DFT results

Ga6YLa (P-6m2) was studied in r²SCAN, where its mean La Bader volume equals 22.3 Å^3, its mean Y Bader volume equals 17.1 Å^3 and its mean Ga Bader volume equals 20.7 Å^3.